Calculated properties

Compound, Space group, Theory, Energy of the lowest bright exciton [eV]
KCoO2, P63/mmc, HSE06+BSE, 3.675